DFT results

r2SCAN meta-GGA predicts that InTaSe2 [#187] has an In-site Vzz of 12.4 ×10²¹ V/m², an electric field gradient asymmetry η at the indium nucleus of 0.00, an absolute value of the nuclear quadrupole coupling constant of indium of 231 MHz, a highest nuclear quadrupole resonance frequency of indium of 38.5 MHz, a Ta-site Vzz of -10.8 ×10²¹ V/m² and an electric field gradient asymmetry η at the tantalum nucleus of 0.00.
HSE06 hybrid DFT predicts that C26H24Br2CuN4O8 [#2] has a calculated band gap of 3.6 eV.
r2SCAN meta-GGA gives Hf3NbZn8 [R3m] a plasma frequency ωp of 2.37 eV, a r.m.s. Fermi speed of 2.60 ×10⁵ m/s, a λ × ρ0 of 25.8 ×10⁻¹⁶ Ω m², a ħω_p,min of 2.07 eV, an ωp,max of 2.50 eV and a product of bulk resistivity and mean free path (ρ0λ) along the optimal axis of 22.8 ×10⁻¹⁶ Ω m².
r2SCAN+rVV10 predicts that the YCu5 (0001)/BaSnF6 (11-20) interface has a minimum interfacial distance of 2.14 Å and a dipole potential step across the interface of 0.227 eV.
r2SCAN meta-GGA predicts that Li3Ce3TiS8 [#166] has a current spin polarisation P of 99 %.
r2SCAN meta-GGA gives Y2Ga3Sn [Pmm2] a product of resistivity and electron mean free path along the least favourable axis of 25.1 ×10⁻¹⁶ Ω m².
r2SCAN meta-GGA predicts that TiVGeC [#164] has a number of electrons in occupied 3d states per Ti atom of 2.9, a titanium 3d band centre (filled states only, Fermi level at zero) of -2.74 eV, a number of electrons in occupied 3d states per V atom of 3.9, a vanadium 3d band centre (filled states only, Fermi level at zero) of -2.66 eV, a number of electrons in occupied 4s states per Ge atom of 1.5 and a germanium 4s band centre (filled states only, Fermi level at zero) of -8.92 eV.
r2SCAN+rVV10 gives RbCeSe2 [#166] a me* of 16.00 m0.
rVV10 gives MnNiPdS6 [#149] (remark: not the ground state; doubtful: it relaxed to a cell whose proportions differ from the given one's by over 8%) a lowest zone-center optical phonon frequency (negative if imaginary) of 130.0 cm-1.
r2SCAN meta-GGA predicts that Ti5Rh6Al [Immm] has a slope of ln(magnetic moment) vs. ln(volume) of 1.14 and a K of 207 GPa.
r2SCAN+rVV10 gives the BeO (11-20)/CaZnF4 (101) interface a work of separation W_sep of 1.06 J/m², a minimum interfacial distance of 1.63 Å and a dipole potential step across the interface of 0.880 eV.
r2SCAN meta-GGA gives Hf3NbC2N2 [#166] a luminous transmittance of a 10 nm thick film of 71 %, a hyperbolic bandwidth of 0.00 eV and a mean imaginary part of the interband dielectric function from 800 to 2500 nm of 25.